With r²SCAN, we obtain for La13Ag2 [P-1] a formation energy of -0.1 eV per atom.